First-principles data

| Compound | Space group | System | Theory | Result |
|---|---|---|---|---|
| Ca7Ge2S6 | R-3m | - | r²SCAN+rVV10 | density 2.98 g/cm³; E_hull (compound itself excluded from the hull) 2 meV atom⁻¹; atomization energy per atom 4.91 eV/atom |
| zirconium nickel antimonide (Zr5NiSb3) | P6_3/mcm, hexagonal | Sc_Zr defect (8-fold site), on 1 of 20 sublattice sites | PET-OMAD-S (machine-learned potential) | substitution energy -0.10 eV |
| Ag4InGaB2S8 | C2, monoclinic | - | HSE06 | average distance from the In site to its 4 nearest neighbors 2.464 angstrom |
| intermetallic CaCu4Au8 | I4/mmm, tetragonal | - | r2SCAN | DOS(EF) (with SOC) 0.26 per eV per atom |
| SnSO4 (tin(II) sulfate) | Pnma, orthorhombic | (0 0 1) surface plane, top layer 2 O, then Sn and S, from the bulk band edges | HSE06 | surface ionisation energy 7.50 eV |
| Sn2O3 (ditin trioxide) | R-3, rhombohedral | - | r2SCAN | density 5.34 g/cm³; E_hull (compound itself excluded from the hull) 58 meV atom⁻¹; atomization energy per atom 4.59 eV/atom |
| Ca4Au3As | I4/mmm | - | r2SCAN | Ca 3d PDOS at EF (states/eV/Ca atom) 0.44; Au 5d PDOS at EF (states/eV/Au atom) 0.038; As 4s PDOS at EF (states/eV/As atom) 0.021; As 4p PDOS at EF (states/eV/As atom) 0.19 |
| AuSCl5 | P2_1/c, monoclinic | - | r²SCAN+SOC | valence-band spin splitting 0.00 meV; coefficient α of the SOC-induced valence-band spin splitting 0.00 eV Å; conduction-band spin splitting 0.00 meV; spin-splitting strength α in the conduction band 0.00 eV Å |
| Ca3AgHf3F20 | P63/m | - | r2SCAN | ⟨q_Bader⟩(Ag) 1.33 e; ⟨q_Bader⟩(Ca) 1.71 e; ⟨q_Bader⟩(Hf) 2.94 e; ⟨q_Bader⟩(F) -0.76 e |
| potassium scandium titanium sulfide (K3Sc3TiS8) | R-3m, rhombohedral | - | r²SCAN shifted to the HSE06 gap | calculated onset–gap separation (E_onset − E_gap) 0.08 eV; threshold energy for direct absorption of 10 per micrometer 2.73 eV; direct optical absorption coefficient α at λ = 589 nm 1.8 per μm; ideal PCE at 0.5 μm absorber thickness (direct transitions only) 20.4 % |
| hafnium titanium phosphide (Hf2Ti2P) | P-3m1, trigonal | - | HSE06 | incompressibility 117 GPa |
| gallium aluminum vanadium oxide (GaAl2VO6) | R3, rhombohedral | - | r²SCAN+U | stiffness coefficient c15 -1.3 GPa |